Calculated properties

formula, symmetry, functional, result, expt.
KCu4Te4, #187, r²SCAN, density 5.70 g/cm³; energy above competing phases 41 meV/atom; cohesive energy 3.11 eV/atom; states at Fermi level 0.24 per eV per atom, -
SrAgAs, #194, r²SCAN, density 6.01 g/cm³; energy above competing phases -62 meV/atom; cohesive energy 3.43 eV/atom, -
Ag2RuSbO6, #148, r²SCAN, density 6.69 g/cm³; energy above competing phases 10 meV/atom; cohesive energy 4.11 eV/atom, -
As4OS3·H2O, #1, r2SCAN+D4, density 3.26 g/cm³; energy above competing phases 45 meV/atom, -
beta-oxovanadium(V) phosphate, #62, r2SCAN+U, density 3.23 g/cm³; energy above competing phases -64 meV/atom, -
Cs11Ni9O20, P1, r²SCAN, density 4.21 g/cm³; energy above competing phases 43 meV/atom; cohesive energy 3.92 eV/atom, -
Na2BrF, #123, PBEsol, density 2.925 g/cm³; mean distance to the nearest neighbour 2.720 Å; mean distance from F to its 6 nearest neighbours 2.740 Å; mean distance from Br to its 6 nearest neighbours 2.740 Å, -
K3Cr(O2)4 (potassium peroxychromate), #121, r²SCAN, density 2.92 g/cm³; energy above competing phases 220 meV/atom; cohesive energy 3.67 eV/atom, density 2.89 g/cm³ (tetragonal)
Tl2SeO3, P321, r2SCAN+rVV10, density 7.42 g/cm³; cohesive energy 3.56 eV/atom, -
MnVO3, Im-3, r²SCAN, density 5.14 g/cm³; energy above competing phases 43 meV/atom; cohesive energy 5.64 eV/atom; states at Fermi level 0.49 per eV per atom, -
Y5PtTe4, #12, r2SCAN+rVV10, density 6.70 g/cm³; cohesive energy 5.34 eV/atom; states at Fermi level 0.489 per eV per atom, -
NaYRuH6, #216, r²SCAN, density 4.25 g/cm³; energy above competing phases -109 meV/atom; cohesive energy 3.43 eV/atom, -